Computed values

| crystal | space group | case | method | remark | result |
|---|---|---|---|---|---|
| Rb2SeBr2Cl4 | I4/mmm, #139 | - | r2SCAN+rVV10 | - | ab-plane hole mass 2.6 m_0; m*h,∥c 0.78 m_0 |
| UZrSe4 | C2/m, #12 | - | HSE | - | calculated min. direct gap 1.45 eV |
| NiPd3S4 | P42/m, #84 | conduction-band electrons | HSE06 + spin-orbit coupling | - | highest power factor normalised by the relaxation time at 300 K 4.8 ×10¹⁰ W/(m K² s); highest power factor normalised by the relaxation time at 600 K 14 ×10¹⁰ W/(m K² s); highest power factor normalised by the relaxation time at 900 K 26 ×10¹⁰ W/(m K² s) |
| Pt5Cu | P-62m, #189 | - | SevenNet-l3i5 (machine-learned potential) | - | GH 49.58 GPa; VRH Young's modulus 137.7 GPa; C11 291.7 GPa; C12 188.3 GPa; C13 147.2 GPa; C33 303.9 GPa |
| RuPd2Au6 | Immm | - | PET-OMat-S (machine-learned potential) | without LO-TO splitting | ω_max(Γ) 150 cm⁻¹ |
| amorphous Si79Y8Sr7Al6 oxide | - | - | a learned potential | - | mass density 2.621 g/cm^3; atomic number density 67.594 atoms/nm³; average cation coordination number 4.367 |
| Be2InGa3Sn2As8 | P-4, #81 | - | r²SCAN | - | ρ 5.28 g/cm^3 |
| AuSbS2 | R-3m | - | r2SCAN+rVV10 | - | E_hull 138 meV per atom; energy of cohesion 3.27 eV per atom; ρ 6.07 g/cm^3; formation enthalpy with spin-orbit coupling -0.064 eV per atom |
| ZnAs2O4 | P42/mbc, #135 | at T = 300 K | r²SCAN | - | phonon frequency at which cumulative κ_lat reaches 50% of the total 46 cm⁻¹; phonon frequency at which cumulative κ_lat reaches 90% of the total 273 cm⁻¹ |
| SrZrN2 | R-3m, #166 | - | r²SCAN | - | formation energy per atom -1.56 eV per atom |
| Cr4GeSe8 | R-3m, #166 | Mn substituting for Cr (Mn_Cr) (site 2 of 2), sublattice concentration 1/8 | r²SCAN | - | electronic DOS in a window of about ±0.4 eV centered on the Fermi energy 0.383 states/eV per atom; spin polarization near EF 61.32 %; net spin magnetisation per cell 21.36 Bohr magnetons; largest local spin magnetic moment μ_spin 3.421 Bohr magnetons |
| MgScAlS4 | Pnma, #62 | nonmagnetic calculation | r2SCAN+rVV10 | - | calculated min. direct gap 2.50 eV |
| Pd3Ag2Au3 | I-4m2, #119 | - | r²SCAN | - | ρ 14.24 g/cm^3; ΔE vs. competing phases -2 meV per atom; energy of cohesion 3.64 eV per atom; density of states at the Fermi level 0.22 per eV per atom |
| Rb2CuCl3 | Pnma, #62 | hole carriers | HSE06 + spin-orbit coupling | The holes are so heavy that they may hop rather than move in bands, which the calculation assumes | thermopower at 600 K for a doping level of 1e+18 cm⁻³ 814 uV/K; thermopower at 600 K for a doping level of 1e+19 cm⁻³ 615 uV/K; thermopower at 600 K for a doping level of 1e+20 cm⁻³ 417 uV/K; thermopower at 600 K for a doping level of 1e+21 cm⁻³ 219 uV/K |
| Bi2NiAlO6 | R3, #146 | - | r2SCAN+U | - | mean Bader charge on bismuth atoms 2.04 e; mean Bader charge on nickel atoms 1.35 e; mean Bader charge on aluminum atoms 2.58 e; mean Bader charge on oxygen atoms -1.34 e |
| BiCrO4 | Fddd | - | HSE | - | largest magnitude of the magnetisation integrated over one Cr-centred atomic sphere 0.81 Bohr magnetons |